DFT results

At the r²SCAN+rVV10 level, AgZnGaTe3 (Cm) shows an elastic shear modulus of 19.4 GPa, a Young's modulus of 51.6 GPa, a Poisson's ratio (μ) of 0.33, a density ρ of 5.87 g/cm3, a bulk modulus of elasticity of 49.8 GPa and a universal anisotropic index of 0.81.

At the r²SCAN level, TaNi2 (I4/mmm) shows an elastic shear modulus of 86.4 GPa, a Young's modulus of 231 GPa, a Poisson's ratio (μ) of 0.34, a density ρ of 12.8 g/cm3, a bulk modulus of elasticity of 235 GPa and a universal anisotropic index of 1.5.

At the r²SCAN+U level, BiNiV2O8 (P-3m1) shows an elastic shear modulus of 33.7 GPa, a Young's modulus of 90.9 GPa, a Poisson's ratio (μ) of 0.35, a density ρ of 4.99 g/cm3, a bulk modulus of elasticity of 100 GPa and a universal anisotropic index of 0.44.

At the r²SCAN level, Sc2MgPt2 (P4/mbm) shows an elastic shear modulus of 27.0 GPa, a Young's modulus of 75.0 GPa, a Poisson's ratio (μ) of 0.39, a density ρ of 8.80 g/cm3, a bulk modulus of elasticity of 114 GPa and a universal anisotropic index of 1.7.